First-principles data

With r2SCAN+U, we obtain for Co(SO4)F [No. 15] a total magnetic moment of 0.00 μB per formula unit.

Calculations on SrNi3Au2 [P6/mmm] with r²SCAN yield a total magnetic moment of 1.5 μB per formula unit.

Calculations on CuSi2N3 [No. 44] with r²SCAN yield a total magnetic moment of 0.00 μB per formula unit.

Calculations on BiFeO3 [Pm] with BLYP (remark: not the ground state) yield a total magnetic moment of 4.83 μB per formula unit.

Calculations on aluminum tin fluoride (AlSnF5) [No. 4] with r²SCAN yield a total magnetic moment of 0.00 μB per formula unit.

With r2SCAN+U, we obtain for Sr39LaCu15HgO64 [Cm] a total magnetic moment of 0.00 μB per formula unit.

With r2SCAN+rVV10, we obtain for Mg3Si4O10(O2) [No. 9] a total magnetic moment of 0.00 μB per formula unit.

With r2SCAN+rVV10, we obtain for LiSiBO4 [No. 82] a total magnetic moment of 0.00 μB per formula unit.